1. AuCu on 6H-SiC(000-1): DFT (r2SCAN) interface energy 1.66 J/m²
2. Pd<sub>10</sub>InHgSe<sub>2</sub> (space group #139), +1% biaxial strain in the (001) plane: DFT-PBEsol density of states within about 0.4 eV of the Fermi level 0.370 states/eV per atom, energy relative to the unstrained cell 1.312 meV/atom, mean in-plane stress, positive in tension 1.563 GPa
3. Fe<sub>2</sub>Pt<sub>3</sub>Ag (space group #123): DFT (r2SCAN) elastic constant (C11) 291 GPa, elastic constant (C12) 111 GPa, elastic constant (C13) 166 GPa, elastic constant (C33) 251 GPa, elastic constant (C44) 76.5 GPa, elastic constant (C66) 40.3 GPa
4. Gd<sub>2</sub>HfS<sub>5</sub> (space group #62): DFT (r2SCAN) volume 20.6 Å³ per atom
5. CeHf<sub>3</sub>O<sub>8</sub> (space group #1): DFT (r2SCAN) rms displacement along one axis (O, 0 K) 5.4 pm, rms displacement along one axis (O, 300 K) 7.4 pm, rms displacement along one axis (Ce, 0 K) 2.9 pm, rms displacement along one axis (Ce, 300 K) 5.8 pm, rms displacement along one axis (Hf, 0 K) 2.7 pm, rms displacement along one axis (Hf, 300 K) 5.5 pm
6. Gd3BiO3 (space group C2/m): DFT (r2SCAN) (remark: may be too low, without LO-TO splitting) highest phonon frequency 548 cm-1
7. Cu<sub>2</sub>InAlSe<sub>4</sub> (space group #82), Sn<sub>In</sub>: hybrid DFT (HSE06) transition level above valence band (+1/0) 1.09 eV, transition level below conduction band (+1/0) 0.37 eV, transition level above valence band (0/-1) 1.40 eV, transition level below conduction band (0/-1) 0.07 eV
8. boron monophosphide (space group #160), (01-15) surface: r2SCAN+rVV10 (remark: may be polar) surface energy 2.58 J/m²